Ca$_3$Mg$_2$Ag$_3$ (P6$_3$/mcm)
functional: r²SCAN
bandwidth of hyperbolic dispersion: 0.00 eV
⟨ε$_2$^inter⟩ (800–2500 nm): 39

ThCr2Si2-type SrPd$_2$Sb$_2$
functional: r²SCAN
bandwidth of hyperbolic dispersion: 0.00 eV
⟨ε$_2$^inter⟩ (800–2500 nm): 10